Calculated properties

BeAu<sub>2</sub>SiS<sub>4</sub> in I222, No. 23 / r²SCAN / unit cell volume (16 atoms) 334.2 Å³
SrZrGe<sub>2</sub>O<sub>7</sub> in C2, No. 5 / rigid-ion Morse (force field) / volume of the conventional unit cell (22 atoms) 312.8 Å³